## SrPt4Sn (No. 216)
r2SCAN results
free-carrier plasma energy without interband screening: 3.58 eV
lowest plasmon frequency: 12.37 eV
fraction of incident sunlight absorbed by an opaque specimen: 40 %
luminous transmittance of a 10 nm thick film: 15 %
⟨ε2^inter⟩ (800–2500 nm): 39

## Eu3Rh4Al12 (No. 194)
r2SCAN results
free-carrier plasma energy without interband screening: 1.95 eV
minimum unscreened ħω_p over polarizations: 1.32 eV
lowest plasmon frequency: 15.60 eV
fraction of incident sunlight absorbed by an opaque specimen: 48 %
luminous transmittance of a 10 nm thick film: 26 %
hyperbolic window width: 0.00 eV